compound  symmetry  theory  calculated smallest direct gap [eV]
Ti₃Pt₃Ge₂Si  I4̄m2  HSE06 hybrid DFT  1.862
AsTeF  P6₃mc  DFT (PBEsol)  1.303